First-principles data

- ordered Mg0.5Hg0.25Zn0.25Te0.25S0.75 in Cm: r2SCAN+rVV10 (remark: doubtful: it includes the strain energy of another functional's geometry) energy of mixing from Mg2HgZnS4 and Mg2HgZnTe4 in the I-42m structure 26.62 meV/atom